Simulation summary

Compound & Symmetry & System & Method & Remark & Result \\
\hline
wurtzite GaN & P63mc & Si on Ga's site next to interstitial F & HSE06 & Si_Ga–F_i(+2) can rearrange into a lower defect; shallow levels aren't counted & highest stable charge 2 e \\
4H-SiC & P6$_3$mc, hexagonal & boron-chlorine pair (BC–ClC) & HSE06 & shallow levels aren't counted & highest stable charge 2 e; lowest stable charge -2 e \\
AlN & - & scandium-silicon pair (ScAl–SiAl) & HSE06 & shallow levels aren't counted & highest stable charge 1 e; lowest stable charge -1 e \\
diamond cubic Si & Fd-3m & B on Si's site next to S on Si's site & HSE06 & shallow levels aren't counted & highest stable charge 1 e; lowest stable charge 0 e \\